Computed values

compound & symmetry & theory & unit cell volume (hexagonal axes) [Å³] & number of atoms in the cell \\
\hline
UO2F2 & R-3m & r²SCAN+rVV10 & 229.9 & 15 \\